DFT results

Q: What does DFT-PBE give for tetragonal TiMnFe4Si2 [P4/mmm]?
A: The total magnetic moment is 3.00 μB per formula unit.

Q: What does DFT-r2SCAN give for rhombohedral Li2PuPd2P2 [R-3m]?
A: The total magnetic moment is 4.85 μB per formula unit.

Task: estimate the DFT-r2SCAN result for CoInPd4 [Pm] (remark: another spin order may be lower).
Answer: total magnetic moment 2.30 μB per formula unit

Q: What does r2SCAN+rVV10 give for La2SnS5 [Pbam]?
A: The total magnetic moment is 0.00 μB per formula unit.

Q: What does PBEsol+SOC give for GdPd2Ga3 [P6/mmm] (remark: other calculations of this phase find no net moment)?
A: The total magnetic moment is 6.98 μB per formula unit.

Q: What does DFT-r2SCAN give for monoclinic Y4Zr3Nb4C8 [C2/m] (remark: the magnetic order is undecided)?
A: The total magnetic moment is 1.66 μB per formula unit.

Q: What does DFT-r2SCAN give for orthorhombic YHfGe2N5 [Pnma]?
A: The total magnetic moment is 0.00 μB per formula unit.

Task: estimate the DFT-r2SCAN result for monoclinic YScTe2Se2 [P2_1].
Answer: total magnetic moment 0.00 μB per formula unit

Q: What does DFT (LDA) give for VMn7C2 [P4/mmm] (remark: doubtful)?
A: The total magnetic moment is 0.16 μB per formula unit.

Task: estimate the r2SCAN+rVV10 result for TlAl2As3 [Cmc21].
Answer: total magnetic moment 0.00 μB per formula unit

Task: estimate the rev-vdW-DF2 result for hexagonal WReS4 [P-6m2].
Answer: total magnetic moment 0.38 μB per formula unit

Task: estimate the DFT-r2SCAN result for triclinic MoRh4Pt7 [P-1].
Answer: total magnetic moment 0.00 μB per formula unit

Task: estimate the DFT-r2SCAN result for Os5Al3 [P4/mmm].
Answer: total magnetic moment 0.00 μB per formula unit

Q: What does AM05 give for hexagonal MnMoP2 [P6_3/mmc] (remark: other calculations of this phase find no net moment)?
A: The total magnetic moment is 1.36 μB per formula unit.

Task: estimate the DFT-r2SCAN result for rhombohedral Li3CdO [R3m].
Answer: total magnetic moment 0.00 μB per formula unit

Task: estimate the optB88-vdW result for monoclinic Mn2Fe2Co [Cm] (remark: doubtful; another spin order may be lower).
Answer: total magnetic moment 1.46 μB per formula unit

Task: estimate the r2SCAN+rVV10 result for rhombohedral Sc4As3S [R-3m].
Answer: total magnetic moment 0.00 μB per formula unit

Q: What does DFT-r2SCAN give for monoclinic Zr8Co2Ni [C2/m]?
A: The total magnetic moment is 0.00 μB per formula unit.

Q: What does HSEsol give for orthorhombic zinc tin nitride [Pna2_1]?
A: The total magnetic moment is 0.00 μB per formula unit.

Task: estimate the DFT-r2SCAN result for D88 Zr5Si3.
Answer: total magnetic moment 0.00 μB per formula unit

Task: estimate the DFT-r2SCAN result for hexagonal Sc2TaC2Br [P-6m2].
Answer: total magnetic moment 0.00 μB per formula unit

Task: estimate the r2SCAN+rVV10 result for D0a NbNi3.
Answer: total magnetic moment 0.00 μB per formula unit

Task: estimate the BEEF-vdW result for cubic Ba6Mg19In4 [F-43m].
Answer: total magnetic moment 0.00 μB per formula unit

Task: estimate the DFT-r2SCAN result for orthorhombic Ba14SrPt [Amm2].
Answer: total magnetic moment 0.35 μB per formula unit